First-principles data

When Eu₃Bi₂S₄F₄ [I4/mmm] is calculated with HSE06+D3(BJ), the net moment per formula unit is 20.63 μB. When CrNbO4 [Pmn21] is calculated with DFT-r2SCAN (remark: another spin order may be lower), the net moment per formula unit is 2.99 μB. When HgSeO₂F [P2₁/c] is calculated with r2SCAN+rVV10, the net moment per formula unit is 0.00 μB. When CoNiCu [Imm2] is calculated with DFT (LDA) (remark: another spin order may be lower), the net moment per formula unit is 2.17 μB. We ran DFT-r2SCAN on Y₄ZrRuRhN [I4mm] (remark: the magnetic order is undecided) and found that its net moment per formula unit is 0.00 μB. We ran DFT-r2SCAN on YZr₂Co₄Zn [R-3m] (remark: another spin order may be lower) and found that its net moment per formula unit is 2.27 μB. When LaMn2Ge2N [Cmmm] is calculated with DFT (LDA), the net moment per formula unit is 0.00 μB. When LiGaSi₂O₆ [C2/c] is calculated with DFT-PBE, the net moment per formula unit is 0.00 μB.